Computed values

When the Cr-Co-Tl compound Cr2CoTl (Fm-3m, #225) is calculated with optB86b-vdW, the volume of the unit cell is 240.5 Å³ and the number of formula units Z is 4. We ran r2SCAN on the hafnium niobium carbide Hf2NbC3 (I4/mmm, #139) and found that its unit cell volume (Z = 2) is 144.0 Å³ and its volume per atom is 12.00 Å³. We ran HSE06+D3 on Si2H2S3 (Pnma, #62) and found that its volume of the unit cell is 514.4 Å³ and its number of formula units Z is 4. When Ru2VO4F2 (Pnnm, #58) is calculated with r²SCAN+U, the unit-cell volume (Z = 6) is 596.2 Å³. We ran vdW-DF3-opt2 on antifluorite Rb2O (Fm-3m, #225) and found that its volume of the unit cell is 303.5 Å³ and its number of formula units Z is 4. We ran r2SCAN on Ca5Ge2Te2 (Cmce) and found that its conventional cell volume is 1013 Å³, its number of formula units Z is 4 and its volume per atom is 28.14 Å³. When RbGdCu2P2 (P-3m1) is calculated with r2SCAN, the unit cell volume (Z = 1) is 127.1 Å³. We ran r2SCAN on Sr12(O2)13 (P-1, #2) and found that its unit cell volume (Z = 1) is 550.6 Å³ and its volume per atom is 14.49 Å³. We ran r2SCAN on the Zr-Ni-Cu-In compound Zr2Ni3CuIn2 (P3m1, #156) and found that its cell volume V is 128.9 Å³, its number of atoms in the cell is 8 and its volume per atom is 16.11 Å³. We ran MACE-MPA-0 (machine-learned potential) on the lead tin oxide Pb3SnO6 (R-3, #148) and found that its unit cell volume (hexagonal axes) is 452.1 Å³ and its number of atoms in the cell is 30. When Hf2S3Te (P3m1, #156) is calculated with rev-vdW-DF2, the volume of the conventional unit cell is 141.2 Å³, the number of formula units Z is 1 and the volume per atom is 23.54 Å³. We ran PBEsol on the potassium scandium ruthenium oxide KScRu2O6 (P4/mmm, #123) and found that its volume of the conventional unit cell (Z = 1) is 113.3 Å³ and its volume per atom is 11.33 Å³. We ran r2SCAN on Ba2Sr2CuAgSb2 (P-4m2, #115) and found that its volume of the unit cell (8 atoms) is 266.2 Å³. When the Sm-Cr-Fe compound Sm2Cr2Fe15 (R-3m, #166) is calculated with r2SCAN, the unit-cell volume (hexagonal axes) is 794.0 Å³ and the number of formula units Z is 3. We ran r2SCAN on the actinium yttrium thallium telluride Ac2YTl3Te6 (C2/m, #12) and found that its volume of the unit cell (Z = 2) is 932.3 Å³. We ran SevenNet-0 (machine-learned potential) on Ni3AgCuGa3 (Pmm2) and found that its volume of the conventional unit cell (Z = 1) is 106.7 Å³. We ran r²SCAN+rVV10 on BeICl (C2/m, #12) and found that its conventional cell volume (Z = 4) is 344.4 Å³. We ran r2SCAN on the Ir-Cr-Al compound Ir2CrAl (P4/mmm, #123) and found that its unit cell volume (Z = 1) is 54.24 Å³. We ran r²SCAN+rVV10 on LaSCl (P4/nmm, #129) and found that its unit cell volume is 162.1 Å³ and its number of atoms in the cell is 6. When La6SbTe3S2 (C2/m) is calculated with PBEsol, the unit-cell volume (Z = 2) is 718.8 Å³. When In2AlGaN3P (Cm) is calculated with PET-MAD-S 1.6 (machine-learned potential), the volume of the conventional unit cell (16 atoms) is 242.9 Å³. We ran r²SCAN+rVV10 on Al4SbAs3 (P-43m, #215) and found that its volume of the unit cell is 194.1 Å³ and its number of formula units Z is 1. When Li4Al4Si4H (R3m) is calculated with r2SCAN, the cell volume (hexagonal axes) is 627.5 Å³, the number of atoms in the cell is 39 and the volume per atom is 16.09 Å³. We ran PET-OMat-S (machine-learned potential) on the potassium beryllium antimonide KBeSb (P63mc, #186) and found that its unit cell volume (6 atoms) is 187.3 Å³.